First-principles data

Al4Ru (Cm) by r2SCAN → Ru-4d N(E_F) per eV per Ru atom 0.59, Al-3p N(E_F) per eV per Al atom 0.20
LaSn2 (P-3m1) by PET-MAD-S 1.6 (machine-learned potential) (remark: doubtful: it relaxed to a cell whose proportions differ from the given one's by over 8%) → lowest ω_opt(Γ) (< 0 if imaginary) 96.96 cm⁻¹
Au4Sb2Sn (C2/c) by r2SCAN → mean Au Bader volume 22.0 Å^3, mean Sn Bader volume 19.5 Å^3, mean Sb Bader volume 23.9 Å^3
AgLa2Ru (P2/m) by r2SCAN → imaginary dielectric function ε_2 (interband only) at 0.5 eV 27, imaginary dielectric function ε_2 (interband only) at 0.75 eV 27, imaginary dielectric function ε_2 (interband only) at 1 eV 22, imaginary dielectric function ε_2 (interband only) at 1.25 eV 27, imaginary dielectric function ε_2 (interband only) at 1.5 eV 31, imaginary dielectric function ε_2 (interband only) at 2 eV 25